Calculated properties

compound  symmetry  method  reflectivity at 450 nm [%]  reflectivity at 550 nm [%]  reflectivity at 633 nm [%]  reflectivity at 650 nm [%]
Nb3MgCa4N8  R-3m, no. 166  r2SCAN  35  28  26  25
Sn2AgLi2  I41/amd, no. 141  r2SCAN  45  33  36  37
La2PdAl10  I4/mmm  r2SCAN  59  60  62  62
AuPtNi  I4mm, no. 107  r2SCAN  64  65  68  68
BaIrZnGa2  P4/mmm  r2SCAN  45  43  41  42
YZnAl2  Cmcm  r2SCAN  57  52  55  55
RhTiP  Pnma, no. 62  r2SCAN  53  53  53  54
Mg3Pd2Al7  R-3m  r2SCAN  72  71  71  71
ZnCu4Mg  F-43m, no. 216  r2SCAN  64  68  82  83
Ru5WSi4  P4/mmm, no. 123  r2SCAN  47  49  45  45
AuSiTe  C2/m, no. 12  r²SCAN+rVV10  49  45  46  46
Zr2Pd9Ag  P4/mmm  r2SCAN  59  65  59  58
Pd8SiP2  C2/m, no. 12  r2SCAN  48  54  55  56
AlHf4C2N  P63/mmc, no. 194  r2SCAN  48  48  48  48
Ga2CuLaSi  Imm2, no. 44  r2SCAN  57  57  55  55
LiRhPtGa  F-43m  r2SCAN  55  57  58  58
Pd6Ba5Ge6  Im-3m, no. 229  r2SCAN  40  44  41  40
Pt6BaB2  P6/mmm, no. 191  r2SCAN  49  46  44  45
Na2Cu2SnS4  C2/m  r2SCAN  17  25  33  33
BiPdRh  P4/nmm, no. 129  r2SCAN  54  57  63  65
Ga2In3  P4/mbm, no. 127  r2SCAN  88  89  88  88
Al3Sc2Y3  Immm, no. 71  r2SCAN  54  58  56  55
Hf3Se2  I4/mmm, no. 139  r²SCAN+rVV10  35  35  41  41
PtNi4Y  F-43m, no. 216  r2SCAN  61  61  62  63